Calculated properties

When Sc2GeTe4 (C2/m) is calculated with PBEsol, the conventional cell volume (Z = 2) is 400.4 Å³.
When FeNi (R-3m) is calculated with SevenNet-l3i5 (machine-learned potential), the cell volume (hexagonal axes, 6 atoms) is 67.54 Å³ and the volume per atom is 11.26 Å³.